DFT results

[r²SCAN+U] Li2ZnMnF6 (R-3): net moment per formula unit = 0.00 μB
[MGGAC] L21 Co2FeSi: total magnetic moment = 5.99 μB per formula unit
[r2SCAN] YScAl (P6_3/mmc) (remark: the magnetic order is undecided): magnetic moment per formula unit = 0.61 μB
[r2SCAN] RbNa2FeO3 (Pnma): magnetic moment = 0.00 μB per formula unit